Simulation summary

* GaGeSe (space group P63mc): r2SCAN+rVV10 net magnetic moment 0.00 μB/formula unit
* LaNd2Ta3O12 (space group Cmc2_1): r2SCAN meta-GGA (remark: 4f moments left out) net magnetic moment 0.00 μB/formula unit
* CoNb8Si2Te8 (space group Pccm): r2SCAN+rVV10 net magnetic moment 0.00 μB/formula unit
* CaBiZnVO6 (space group Pnma): r2SCAN meta-GGA net magnetic moment 0.00 μB/formula unit